Calculated properties

crystal & symmetry & method & result \\
\hline
Au3V12Ge & Pmmm & r2SCAN & V-3d N(EF) per eV per V atom 1.01; Au-5d N(EF) per eV per Au atom 0.17; Ge-4s N(EF) per eV per Ge atom 0.017; Ge-4p N(EF) per eV per Ge atom 0.13 \\
MgSc8S4 & I4/m & r2SCAN & Sc-3d N(EF) per eV per Sc atom 0.85; S-3p N(EF) per eV per S atom 0.048 \\
CuNi6Mo & P4/mmm & r2SCAN & Mo-4d N(EF) per eV per Mo atom 0.57; Ni-3d N(EF) per eV per Ni atom 0.70; Cu-3d N(EF) per eV per Cu atom 0.28 \\
Ba3Y4Te8 & C2/m & r²SCAN+rVV10 & Ba-5d N(EF) per eV per Ba atom 0.30; Y-4d N(EF) per eV per Y atom 0.80; Te-5s N(EF) per eV per Te atom 0.003; Te-5p N(EF) per eV per Te atom 0.046 \\